Simulation summary

With r2SCAN, we obtain for F₂O₃Ti₂ (space group C2) a Fröhlich α_e of 7.47, a Fröhlich coupling constant for holes of 5.29, a large-polaron binding energy E_p (holes) of 465.3 meV, a mean longitudinal optical phonon energy ħω_LO of 82 meV, a high-frequency relative permittivity used in polaron modelling of 4.65 and an ε_static (polaron model input) of 39.9.